Li₂Sc₃AsS₄ (No. 166); r²SCAN; unit-cell volume (hexagonal axes, Z = 3): 598.5 Å³
BeMn₂O₃ (No. 44); HSE06 (remark: not the ground state); unit cell volume: 131.4 Å³; number of formula units Z: 2
AlBNSb (Pmm2); PBE+D3(BJ); conventional cell volume: 124.8 Å³; number of atoms in the cell: 8
Na4LiInO4 (C2); HSE06; unit cell volume (20 atoms): 288.6 Å³
ordered CsRbCuP₀.₅As₀.₅ (No. 6); r²SCAN; conventional cell volume: 256.4 Å³; number of atoms in the cell: 8; volume per atom: 32.06 Å³
Mg₂Zn₃Se₅ (No. 160); LDA; unit cell volume (hexagonal axes): 712.1 Å³; number of formula units Z: 3
Na3ScAl2F12 (C2); r²SCAN; unit-cell volume: 506.9 Å³; number of formula units Z: 2
ordered In₀.₂₅Al₀.₂₅Ga₀.₅As (No. 82); PBE0; unit cell volume: 386.3 Å³; number of atoms in the cell: 16
YIr (No. 62); r²SCAN; unit-cell volume: 174.9 Å³; number of formula units Z: 4
NbCu₂Ir (No. 123); LDA; cell volume V (Z = 1): 53.40 Å³; volume per atom: 13.35 Å³
NbMoTe₄ (No. 38); rev-vdW-DF2; volume of the conventional unit cell: 311.5 Å³; number of atoms in the cell: 12
MoSbO₅ (No. 7); HSE06+D3; unit cell volume: 696.1 Å³; number of formula units Z: 8; volume per atom: 12.43 Å³
In31AsSe32S16 (Cm); HSEsol; unit cell volume (160 atoms): 5242 Å³; volume per atom: 32.76 Å³
MnP-type ZrTe; PET-MAD-S 1.6 (machine-learned potential); cell volume (Z = 4): 198.8 Å³
CsRbLu₂O₄ (No. 194); HSE06; unit cell volume: 272.8 Å³; number of formula units Z: 2; volume per atom: 17.05 Å³
MgSnAsP (No. 24); r²SCAN; unit cell volume (16 atoms): 420.5 Å³; volume per atom: 26.28 Å³